r2SCAN with HSE06 band edges predicts that an O-site vacancy in diopside-type CaMgGe2O6 (site 8f at 0.14 0.26 0.66, in the growth that favours it most) (remark: further charges may be stable) has a formation energy (E_F = E_g/2) of 0.63 eV.

r²SCAN gives SrPdGa3 [I4mm, No. 107] a R(450 nm) of 59 %, a R(550 nm) of 70 %, a R(633 nm) of 76 % and a R(650 nm) of 76 %.

r²SCAN gives La3Rh2Cu2Ge4 [Immm] a La 5d partial density of states at the Fermi level per eV per La atom of 0.96, a La 4f partial density of states at the Fermi level per eV per La atom of 0.078, a Rh 4d partial density of states at the Fermi level per eV per Rh atom of 0.45, a Cu 3d partial density of states at the Fermi level per eV per Cu atom of 0.11, a Ge 4s partial density of states at the Fermi level per eV per Ge atom of 0.028 and a Ge 4p partial density of states at the Fermi level per eV per Ge atom of 0.29.

r2SCAN+U shifted to the HSE06 gap gives TiOF [P41212] a long-wavelength index of refraction of 1.90, an ion-clamped dielectric constant of 3.61, a refractive index at 589 nm of 1.96, a birefringence Δn at long wavelengths of 0.047, a double refraction for 589 nm light of 0.046 and a direct optical absorption onset E_onset at 1 μm⁻¹ of 2.87 eV.

r2SCAN+SOC gives Cu2CdGeTe2Se2 [C2, No. 5] (remark: The undoped crystal's own electrons and holes change the coefficient by 10 μV/K or more up to 10¹⁸ per cm³ at 300 K, up to 10¹⁹ at 600 K and up to 10²⁰ at 900 K, and the second set's often at heavier doping and lower temperature too. Those values, of which some even have their sign reversed, hang on the gap, and on giving electrons and holes the same relaxation time. r2SCAN usually makes a gap too narrow. HSE06 gives these bands a gap of 0.69 eV) a smallest eigenvalue of the σ/τ tensor at zero doping and 300 K of 0.053 ×10¹⁸ per Ω m s, a smallest eigenvalue of the σ/τ tensor at zero doping and 600 K of 0.53 ×10¹⁸ per Ω m s and a smallest eigenvalue of the σ/τ tensor at zero doping and 900 K of 1.7 ×10¹⁸ per Ω m s.

optB88-vdW gives a neutral B-site vacancy in Y5BSe4 [I4/m, No. 87] (40-atom cell, from the pure elements) (remark: doubtful: it includes the strain energy of another functional's geometry) an E_f of 2.04 eV.

r²SCAN gives TiAgAl [Imma] a C_abs/V of a small sphere in water (400–700 nm) of 21 μm²/μm³ and a C_abs/V of a small sphere in water (700–1350 nm) of 5.7 μm²/μm³.

r2SCAN+rVV10 predicts that the (100) facet of Cd2TeSe [P-4m2, No. 115] (terminated by half a plane of CdTe, with CdSe beneath) has a directionally averaged tensile surface stress of 0.2 N/m.

r²SCAN gives Na2Ni3Se4 [Fmmm] an electron band mass of 0.59 mₑ.

HSE gives a sheet of W2Mo3Se10 a cell length a of 3.284 Å, a b-axis lattice constant of 28.44 Å and a thickness t measured between outermost atomic centres of 3.311 Å.

r2SCAN+SOC gives electrons as charge carriers in SrPdP2O7 [Imma, No. 74] (remark: The undoped crystal's own electrons and holes change the coefficient by 10 μV/K or more up to 10¹⁸ per cm³ at 600 K and up to 10²⁰ at 900 K, and the second set's often at heavier doping and lower temperature too. Those values, of which some even have their sign reversed, hang on the gap, and on giving electrons and holes the same relaxation time. r2SCAN usually makes a gap too narrow. HSE06 gives these bands a gap of 2.55 eV; The electrons are so heavy that they may hop rather than move in bands, which the calculation assumes) a Seebeck coefficient at 900 K and a carrier concentration of 1e+18 cm⁻³ of 491 μV/K, a Seebeck coefficient at 900 K and a carrier concentration of 1e+19 cm⁻³ of 81 μV/K, a Seebeck coefficient at 900 K and a carrier concentration of 1e+20 cm⁻³ of -353 μV/K and a Seebeck coefficient at 900 K and a carrier concentration of 1e+21 cm⁻³ of -166 μV/K.

r²SCAN predicts that InAlAsSb [Pmm2] (+2.4% uniaxial strain along [010]) has a lowest zone-center optical phonon frequency (negative if imaginary) of 37.94 cm⁻¹.